First-principles data

| formula | space group | case | theory | remark | result |
|---|---|---|---|---|---|
| P-4m2 Si3Ge(112) [diamond structure (110)] on I-42d MgGeP2(110) | - | - | r2SCAN+rVV10 | - | ideal work of separation 2.44 J m⁻²; distance between the closest film and substrate atoms 2.24 Å; interface dipole Δ 0.50 eV |
| orthorhombic TlCdScF$_{6}$ | #74 | - | r2SCAN shifted to the HSE06 gap | - | refractive index extrapolated to infinite wavelength 1.55; ion-clamped dielectric constant 2.40; n at 589 nm 1.57; long-wavelength refractive-index anisotropy 0.019; double refraction for 589 nm light 0.020; Abbe no. 46 |
| NiSnO3 | R-3 | temperature: 300 | Boltzmann equation in r2SCAN+rVV10 | without scattering by spins | direction-averaged lattice thermal conductivity κ$_{L}$ at 300 K from dispersion-corrected r2SCAN 14.6 W/m·K; r2SCAN BTE phonon thermal conductivity κ$_{ph}$ in the direction of poorest heat conduction at 300 K 14.15 W/m·K; ratio of maximum to minimum directional lattice thermal conductivity at 300 K from the Boltzmann transport equation with the r2SCAN functional 1.10 |
| hexagonal bismuth trifluoride | #194 | - | HSE03 | - | conduction-band effective mass 1.83 m_e |
| tetragonal Tl$_{2}$CuCdF$_{6}$ | #139 | - | r2SCAN+U | - | magnetization M 0.00 μ_B/atom |
| ZrAuCuAl | F-43m | on the lattice of ZrNiCuAl | DFT-r2SCAN | - | average nearest-neighbor distance 2.658 Å; average nearest-neighbor distance at the 8-coordinate Au site 2.658 Å |
| MgS0.5625Se0.4375/ZnSe0.5Te0.5 on MgS0.5625Se0.4375(001) | - | - | HSE06+SOC | - | band offset CBM(ZnSe$_{0.5}$Te$_{0.5}$) − CBM(MgS$_{0.5625}$Se$_{0.4375}$) -0.152 eV; band offset VBM(MgS$_{0.5625}$Se$_{0.4375}$) − VBM(ZnSe$_{0.5}$Te$_{0.5}$) -1.801 eV; calculated band gap E$_{g}$ of MgS$_{0.5625}$Se$_{0.4375}$ 3.895 eV; calculated band gap E$_{g}$ of ZnSe$_{0.5}$Te$_{0.5}$ 1.942 eV |
| Ca4Fe14O25 | C2 | - | r2SCAN+U | - | lowest energy change on exchanging the positions of two dissimilar atoms 0.99 eV |
| trigonal YBiO$_{2}$S | #156 | - | DFT-r2SCAN | - | C$_{11}$ 174 GPa; C$_{12}$ 82.6 GPa; C$_{13}$ 81.3 GPa; C$_{33}$ 190 GPa; C$_{44}$ 66.8 GPa; C$_{14}$ -1.6 GPa |
| Ba6BiAs2Cl3 | C2/m | - | r2SCAN+rVV10 | - | convex hull distance ΔE$_{hull}$ 42 meV per atom; E$_{coh}$ per atom 4.12 eV atom⁻¹; mass per unit volume 4.78 g/cc; formation energy with SOC -1.956 eV atom⁻¹ |
| orthorhombic CoNi$_{5}$Ga$_{2}$ | #55 | - | DFT-r2SCAN | - | average Co Bader charge 0.11 e; average Ni Bader charge -0.19 e; average Ga Bader charge 0.42 e |
| Lu(TeO3)F | P21/m | - | DFT-HSE06 | - | calculated energy band gap 4.48 eV |